Computed values

At the HSE06 hybrid DFT level, V3Li in Cmmm shows a unit cell volume of 109.9 Å³ and a number of atoms in the cell of 8.
At the DFT-LDA level, Pt2Ta3TiW2 in I4mm, #107 shows a volume of the conventional unit cell (16 atoms) of 254.0 Å³.
At the DFT (PBEsol) level, AgCo2W in P4/mmm, #123 shows a cell volume (Z = 1) of 51.22 Å³.
At the r2SCAN meta-GGA level, BiNiZr2 in P21/m, #11 shows a unit cell volume of 166.9 Å³, a number of atoms in the cell of 8 and a volume per atom of 20.86 Å³.
According to DFT-LDA, CoH6InV2 in Amm2, #38 has a cell volume V of 146.6 Å³ and a number of formula units Z of 2.
At the r2SCAN meta-GGA level, IO6Pa in R-3, #148 shows a volume of the unit cell (hexagonal axes, 24 atoms) of 364.8 Å³ and a volume per atom of 15.20 Å³.
At the r2SCAN meta-GGA level, Cu2Te3 in Pmma, #51 shows a cell volume V (Z = 2) of 250.7 Å³.
According to HSE06 hybrid DFT, Ga8O27STi8 in P1, #1 has a volume of the unit cell (Z = 1) of 535.9 Å³.